First-principles data

[r2SCAN+rVV10] amorphous Si–Zn–Ti–O (22.4 at.% Si, 6.8 at.% Zn, 6.4 at.% Ti and 64.4 at.% O) (remark: a learned potential made the glass): mean Born charge of O = -1.78 e, mean Born charge of Si = 3.40 e, mean Born charge of Ti = 3.94 e, mean Born charge of Zn = 2.06 e